Simulation summary

* Nb(110) on LiGaO2(010) (β-NaFeO2 structure): r2SCAN+rVV10 spacing 1.84 Å
* Y4MgCu3 in Pmmm, orthorhombic: r²SCAN states at the Fermi level 0.63 per eV per atom
* Tl3Ca2NpTe6 in C2/m, monoclinic: r2SCAN+rVV10 net magnetic moment 0.00 μB per atom
* amorphous In76Si24 oxide: r2SCAN+rVV10 (remark: a learned potential made the glass; this method failed its lab check; its conductivities tend to be low) Allen-Feldman thermal conductivity (600 K) 0.745 W/(m K)
* LiAlSi2As4 in P-42c, tetragonal: r²SCAN volume 21.6 Å³ per atom
* LiNiIn2 in Fm-3m: r2SCAN+rVV10 calculated band gap 0.00 eV
* PrAgAl2 in R-3m, rhombohedral: r²SCAN unscreened plasma energy of free electrons 3.49 eV, least unscreened plasma energy over polarisations 2.87 eV, lowest plasmon 13.21 eV, sunlight absorbed by an opaque piece 42 %, daylight through a 10 nm film 19 %, width of hyperbolic range 0.00 eV
* cubic InN, nickel replacing indium, 1 in every 16 substituted: r²SCAN net spin moment of the cell 2.926 μB, largest spin moment on one atom 1.749 μB
* CaB4O7 in Pmn21, orthorhombic, nitrogen replacing oxygen, crystallographic site 4b, atomic coordinates (0.23, 0.86, 0.66): r2SCAN with HSE06 band edges (remark: further charges may be stable) zero phonon line (electron capture at charge 0) 6.09 eV, relaxation energy (electron capture at charge 0) 1.63 eV, mean phonon energy (electron capture at charge 0) 118 meV, lower bound on the Huang Rhys factor (electron capture at charge 0) 13.9, classical barrier to nonradiative capture (electron capture at charge 0) 3.04 eV, emission peak if radiative (electron capture at charge 0) 4.46 eV
* K3AcU2Te6 in C2/m, monoclinic: r2SCAN+rVV10 magnetisation 0.15 T
* Cu3CoPt2Ni2 in Pmmm, orthorhombic: GGA-PBEsol density of states within about 0.2 eV of the Fermi level 1.174 states/eV per atom, spin polarisation near the Fermi level -53.75 %, largest spin moment on one atom 1.781 μB
* AgMg3S4 in Pm-3m, cubic: r²SCAN colour CIELAB (L*) 34, colour CIELAB (a*) 2, colour CIELAB (b*) 1, colour CIELAB (C*) 2
* monoclinic Ga2O3, iron replacing gallium neighboring tin replacing gallium: PBE0 binding energy (positive if they attract) (Fe_Ga(0) + Sn_Ga(+1) → Fe_Ga–Sn_Ga(+1)) 0.03 eV, binding energy (positive if they attract) (Fe_Ga(-1) + Sn_Ga(+1) → Fe_Ga–Sn_Ga(0)) 0.46 eV
* CuFeI4 in I-4, tetragonal: r2SCAN+U+rVV10 formation energy -0.24 eV per atom
* MgNb4VO12 in P1, triclinic: r2SCAN+U switching barrier upper bound 981 meV/atom, polar well depth upper bound 151 meV/atom, ideal switching field upper bound 546 MV/cm, non-polar reference's energy above the crystal 151 meV/atom
* Mg2SnGeN4 in Pmn21, orthorhombic: r²SCAN volume 12.7 Å³ per atom
* Zr2Pd on Ga2AsP(001): r2SCAN with HSE06 band edges (remark: this method failed its lab check) electron barrier 0.92 eV, hole barrier 0.89 eV
* LiLaPdGe2 in I-4m2: r²SCAN highest NQR line (Ge) 4.45 MHz
* KEr(SeO4)2 in P-3, trigonal: r²SCAN volume 16.6 Å³ per atom
* Ho2NiGe6 in Amm2, orthorhombic: r²SCAN superconducting temperature at other mu star without 4f moments (0.10) 1.5 K, superconducting temperature at other mu star without 4f moments (0.16) 0.42 K
* Nb4Fe2Ge in Cmmm, orthorhombic, double counting: fixed, bands: r2scan, kelvin: 600: r2SCAN+DMFT at 600 K with a fixed double counting magnetic ions' share of the states at the poorer edge of the gap by DMFT, taken as 0 if there is no gap or a wide band sets it 0.00 %
* LiPb2RhO6 in P21/c, monoclinic: r²SCAN electrons per atom (filled shells, O 2p) 4.9, band centre from the valence band top (filled shells, O 2p) -3.56 eV
* HfTi2Pd4As4 in Pm, monoclinic: HSE06 + spin-orbit coupling undoped Seebeck coefficient (best conducting, 300 K) 10 μV/K, undoped Seebeck coefficient (best conducting, 600 K) 18 μV/K, undoped Seebeck coefficient (best conducting, 900 K) 30 μV/K, undoped Seebeck coefficient (second, 300 K) 0 μV/K, undoped Seebeck coefficient (second, 600 K) -6 μV/K, undoped Seebeck coefficient (second, 900 K) -3 μV/K
* Ba2RhPdIn4 in Amm2: r²SCAN elastic constant (C44) 22.7 GPa, elastic constant (C55) 24.5 GPa, elastic constant (C66) 43.2 GPa
* Y10NiAl3 in P63/mmc, hexagonal, neutral nickel vacancy, under nickel-rich conditions: r²SCAN unrelaxed formation energy 1.56 eV, change of net moment 1.9 μB
* La5PTe4 in I4/mmm, tetragonal: r2SCAN+rVV10 mean Bader charge (La) 1.53 e, mean Bader charge (P) -1.88 e, mean Bader charge (Te) -1.44 e
* Sr2MgPd4Sn3 in P-4m2: r²SCAN (remark: metallic, and in good metals electrons carry most of the heat) longitudinal sound speed 3.70 km/s, minimum lattice thermal conductivity 0.46 W/(m K)
* KNa3Li12Si4O16 in I4/m: r²SCAN shear modulus 40 GPa, Young's modulus 102 GPa
* Ga2BP3 in Imm2, orthorhombic: HISS volume 16.8 Å³ per atom
* BiSbS3 in Pnma, orthorhombic: r2SCAN + spin-orbit coupling (remark: The undoped crystal's own electrons and holes change the coefficient by 10 μV/K or more up to 10¹⁸ per cm³ at 900 K, and the second set's often at heavier doping and lower temperature too. Those values hang on the gap, and on giving electrons and holes the same relaxation time. r2SCAN usually makes a gap too narrow. HSE06 gives these bands a gap of 1.39 eV) undoped conductivity over relaxation time (600 K) 0.00034 ×10¹⁸ per Ω m s, undoped conductivity over relaxation time (900 K) 0.018 ×10¹⁸ per Ω m s
* Y3RhSi3 in P-1, Bi substituting for Si (next to 1 Rh, 1 Si and 7 Y), 1 in 12: optB88-vdW (remark: doubtful: it includes the strain energy of another functional's geometry) substitution energy 0.91 eV
* Ti6SiTe2 in P-62m, hexagonal: r²SCAN width of hyperbolic range 0.00 eV, mean interband ε2 from 800 to 2500 nm 41